r²SCAN predicts that the (0 1 1) face of SrYCuSe2S in Cmcm (Cu-terminated, with Se beneath) has a surface energy γ of 0.52 J m-2.
r²SCAN predicts that YRhP in P-6m2 has an imaginary part of the dielectric constant due to interband transitions at 3 eV of 4.3 and an imaginary part of the dielectric constant due to interband transitions at 5 eV of 9.2.
HISS gives Bi5S8 in F-43m (remark: doubtful: the cell's symmetry or starting geometry may have kept it from a lower structure) an average DOS within approximately ±0.4 eV of the Fermi level of 0.209 states/eV per atom.
r²SCAN gives SrCaCd2F8 in I-4m2 a V/N of 13.9 Å³ per atom.
r²SCAN gives AgPdRhO4 in Imma a me* along a of 0.61 m₀, an electron effective mass along c of 0.67 m₀ and an effective mass of electrons along the crystallographic b axis of 0.89 m₀.
r²SCAN predicts that La12AgIn3 in P4/mmm has an enthalpy of formation of -0.29 eV atom⁻¹.
r²SCAN gives the Se_S-F_S complex in 2H-MoS2 in P63/mmc an energy of the lowest-lying structure found with net charge +1 and pair distance 4.44 Å, referenced to the closest pair of -0.02 eV and an energy of the lowest-lying structure found with net charge +1 and pair distance 4.77 Å, referenced to the closest pair of 0.02 eV.
PBEsol predicts that hexagonal HfRuP has a V/N of 14.6 Å³ per atom.
HSE06 predicts that the (1 0 -1) face of Ta12MoO33 in C2 (O-terminated, with a half layer of Ta, a half layer of O, O (out of 3 O), a half layer of Ta, 2 O (out of 3 O), a half layer of O, a half layer of Ta and O beneath, from the bulk band edges) has a surface electron affinity χ of 2.94 eV.
r²SCAN with spin–orbit coupling gives electron transport in wurtzite-derived Zn3MoN4 a 600 K Seebeck coefficient when doped to 1e+18 carriers per cubic centimeter of -775 uV/K, a 600 K Seebeck coefficient when doped to 1e+19 carriers per cubic centimeter of -577 uV/K, a 600 K Seebeck coefficient when doped to 1e+20 carriers per cubic centimeter of -379 uV/K and a 600 K Seebeck coefficient when doped to 1e+21 carriers per cubic centimeter of -186 uV/K.
r²SCAN gives InAsO3 in R3m a Vzz at the In nucleus of 6.89 ×10²¹ V/m², an In quadrupolar asymmetry parameter ηQ of 0.00, a magnitude of the In quadrupole coupling constant of 129 MHz, a highest In NQR frequency of 21.4 MHz, a Vzz at the As nucleus of -28.1 ×10²¹ V/m² and an As quadrupolar asymmetry parameter ηQ of 0.00.
r²SCAN predicts that La2Pt6P in C2/m has an imaginary part of the dielectric constant due to interband transitions at 3 eV of 13 and an imaginary part of the dielectric constant due to interband transitions at 5 eV of 9.9.
r²SCAN predicts that the (10-11) face of Zn3Ga2O6 in R3m has a surface energy γ of 1.13 J m-2.
r²SCAN gives FeGeP6 in C2/m an imaginary part of the dielectric constant due to interband transitions at 0.5 eV of 4.3, an imaginary part of the dielectric constant due to interband transitions at 0.75 eV of 3.9, an imaginary part of the dielectric constant due to interband transitions at 1 eV of 8.4, an imaginary part of the dielectric constant due to interband transitions at 1.25 eV of 8.2, an imaginary part of the dielectric constant due to interband transitions at 1.5 eV of 9.1 and an imaginary part of the dielectric constant due to interband transitions at 2 eV of 13.
r²SCAN gives LaYRhPd in Amm2 (using the LaYRhNi cell parameters) an average distance from each atom to its closest neighbor of 2.796 angstrom and an average Pd-site bond length (9 nearest neighbors) of 2.953 angstrom.
strained cells' stresses (r²SCAN+rVV10) gives SnGeSeS in P21/m a P-wave modulus (AMSET input) of 56 GPa.
PBEsol predicts that HfAu2Mg in P4/mmm has a lowest zone-centre optic mode frequency (negative when imaginary) of 69.01 cm⁻¹.
r²SCAN gives PtRhO2 in R-3m a number of 5d electrons per platinum atom in filled states of 8.6, a Pt 5d-band center vs. EF (occupied states) of -2.68 eV, a number of 4d electrons per rhodium atom in filled states of 7.3, a Rh 4d-band center vs. EF (occupied states) of -2.98 eV, a number of 2p electrons per oxygen atom in filled states of 4.9 and an O 2p-band center vs. EF (occupied states) of -6.13 eV.
PET-OMAD-S (machine-learned potential) gives Cd4PbSTe4 in R3m a lowest zone-centre optic mode frequency (negative when imaginary) of 10.12 cm⁻¹.
r²SCAN predicts that cubic CaZrF6 in Fm-3m has a mass per unit volume of 2.62 g/cm3, an E_hull (compound itself excluded from the hull) of 38 meV/atom and a cohesion energy of 5.74 eV atom⁻¹.
r²SCAN predicts that CuIn3P2S2 in P-4m2 has an rms vibrational amplitude of sulfur in the c direction at 298 K of 0.097 angstrom and an rms vibrational amplitude of sulfur in a direction perpendicular to c at 298 K of 0.096 angstrom.
r²SCAN+rVV10 predicts that CuAlTe2(110) deposited on RuSi(110) has an interfacial work of separation of 1.57 J m-2, a shortest interatomic distance across the interface of 2.26 angstrom and an interface dipole of -0.76 eV.
r²SCAN+rVV10 gives Sn3SeS3 in Cmcm (remark: metallic, and in good metals electrons carry most of the heat) a ratio of bulk modulus to shear modulus of 2.12, a speed of sound (longitudinal) of 3.79 km s⁻¹, a transverse sound velocity of 2.04 km s⁻¹, a mean sound speed of 2.28 km s⁻¹, a ΘD of 233 K and a minimum lattice thermal conductivity κ_min of 0.51 W/m-K.
r²SCAN predicts that Pd4SnSi in Pnma has an enthalpy of formation of -0.62 eV atom⁻¹.
r²SCAN gives Y2Nb3Si4 in P21/c a resistivity–mean free path product along the worst axis of 31.8 ×10⁻¹⁶ Ω m².
PBEsol gives the (1 0 0) face of SrIrGe3 in I4mm (6.7 Å thick layer) an electron work function of 3.92 eV.
r²SCANh predicts that Ba8Pt8Te8SO47 in P1 has a total magnetic moment per atom of 0.00 Bohr magnetons per atom.
r²SCAN predicts that CsCl-type NaH has a density of states effective mass for electrons of 1.2 m₀, an effective density of states for electrons at T = 300 K of 3.4e+19 per cm³, a mh of 0.66 m₀, a mh* (DOS) of 0.65 m₀ and an effective density of states in the valence band at 300 K of 1.3e+19 per cm³.
r²SCAN, against HSE06's band edges predicts that O_i in β-Ba2TiO4 has an EC − ED of 4.94 eV, an acceptor CTL w.r.t. VBM of 2.49 eV and a min(ET − EV, EC − ET) for the deepest defect level of 2.49 eV.
r²SCAN predicts that Cu3AsO4 in P-43m has an ε1 at 633 nm of 3.7 and an Im(ε) at 633 nm of 2.9.
r²SCAN+U gives Bi17W3O34 in P1 (remark: the magnetic order is undecided) a maximum local magnetic moment of 0.35 μ_B, a Js of 0.01 T and an energy advantage of parallel spin alignment over the best alternative arrangement of 0.0 meV per magnetic atom.
r²SCAN gives In4AlP5 in I-4 a lowest zone-centre optic mode frequency (negative when imaginary) of 79.70 cm⁻¹, an orientation-averaged phonon thermal conductivity at 300 K of 35.25 W/m-K, a phonon thermal conductivity κph in the plane normal to c at 300 K of 35.44 W/m-K, a κph ∥ c at 300 K of 34.87 W/m-K and an average κL at 300 K (isotopically pure) of 35.41 W/m-K.